{"compound": "monoclinic CaC₂-II", "method": "PBE0", "volume of the unit cell [Å³]": 193.8, "number of atoms in the cell": 12}
{"compound": "Ca₄Pb₆As₆O₂₄BrCl", "space_group": "P3̄, trigonal", "method": "LDA", "volume of the unit cell [Å³]": 616.1, "number of atoms in the cell": 42}
{"compound": "Pb₃CdTe₄", "space_group": "Cmmm, orthorhombic", "method": "BEEF-vdW", "volume of the unit cell (16 atoms) [Å³]": 556.7}
{"compound": "Cs₄Na₂BiSb", "space_group": "P6̄m2, hexagonal", "method": "r2SCAN+rVV10", "volume of the unit cell (8 atoms) [Å³]": 363.3}
{"compound": "Ta₆AlSb", "space_group": "Pm3̄, cubic", "method": "PBE", "volume of the unit cell (8 atoms) [Å³]": 145.1, "volume per atom [Å³]": 18.14}
{"compound": "NbVO5", "space_group": "P4/nmm", "method": "CHGNet 0.3.0 (machine-learned potential)", "volume of the unit cell [Å³]": 199.3, "number of formula units Z": 2}
{"compound": "Li₂Dy₂ZrS₆", "space_group": "C2/m, monoclinic", "method": "r²SCAN", "volume of the unit cell (Z = 2) [Å³]": 476.1}
{"compound": "RbLa₂Te₃", "space_group": "P3̄m1, trigonal", "method": "r²SCAN", "volume of the unit cell (6 atoms) [Å³]": 232.2}